DFT results

* Pd4YBa3 (P21/m, monoclinic): DFT-r2SCAN cell volume (Z = 2) 456.5 Å³
* MoMgO4 (I41/a, tetragonal): DFT-PBEsol cell volume 259.0 Å³, number of formula units Z 4, volume per atom 10.79 Å³
* cubic Laves phase Rh2Ca: PET-OMat-S (machine-learned potential) cell volume 432.1 Å³, number of formula units Z 8
* Ta2Nb2CN2 (Imm2, orthorhombic): HSE03 cell volume 166.9 Å³, number of formula units Z 2
* chalcopyrite InCuTe2: B3LYP cell volume 517.8 Å³, number of atoms in the cell 16
* CrV2Ti (Immm, orthorhombic): DFT-r2SCAN cell volume (8 atoms) 112.8 Å³, volume per atom 14.10 Å³
* InNaK2As2 (Ibam, orthorhombic): r²SCAN+rVV10 cell volume 688.8 Å³, number of atoms in the cell 24
* ScMnCu2 (P4/mmm): DFT-PBEsol cell volume (Z = 1) 54.65 Å³, volume per atom 13.66 Å³
* V3O4 (I41/amd, tetragonal): r²SCAN+U cell volume (Z = 4) 301.8 Å³, volume per atom 10.78 Å³
* La2ScRuO6 (P4/mmm): DFT-PBEsol cell volume 125.3 Å³, number of atoms in the cell 10
* BaLiP7 (P213, cubic): r²SCANh cell volume 950.4 Å³, number of formula units Z 4
* ZnCs4P2 (R-3m, rhombohedral): DFT-PBEsol cell volume (hexagonal axes) 859.6 Å³, number of formula units Z 3
* MoZr2O6 (P-1, triclinic): DFT-HSE06 cell volume 100.8 Å³, number of formula units Z 1
* AlAgPdHf (F-43m, cubic): rev-vdW-DF2 cell volume 272.6 Å³, number of formula units Z 4, volume per atom 17.04 Å³
* Sn2AlRh3Zr3 (P-62m, hexagonal): DFT-PBE cell volume 167.4 Å³, number of atoms in the cell 9
* Cu2CaTe2 (P-3m1, trigonal): DFT-HSE06 cell volume 121.3 Å³, number of atoms in the cell 5
* Zr2SSe2Te (P3m1, trigonal): r²SCAN+D3(BJ) cell volume (12 atoms) 314.1 Å³
* Ir5TaHf2 (Pbam, orthorhombic): SevenNet-0 (machine-learned potential) cell volume (16 atoms) 259.9 Å³, volume per atom 16.24 Å³
* Al2CO (R3m, rhombohedral): SevenNet-l3i5+D3(BJ) (machine-learned potential) cell volume (hexagonal axes) 137.9 Å³, number of atoms in the cell 12
* RhTa3 (Pm-3n, cubic): LAK cell volume (Z = 2) 141.2 Å³
* LiO2 (Fd-3m, cubic): DFT-PBE cell volume (Z = 16) 784.2 Å³
* K2NpI6 (R-3): r²SCAN+rVV10 cell volume (hexagonal axes, 27 atoms) 1177 Å³, volume per atom 43.58 Å³
* Pd2Fe3 (I4/mmm, tetragonal): DFT-r2SCAN cell volume 134.4 Å³, number of atoms in the cell 10, volume per atom 13.44 Å³
* TiZrGeSi3 (C2, monoclinic): PET-MAD-S 1.6 (machine-learned potential) cell volume 189.3 Å³, number of formula units Z 2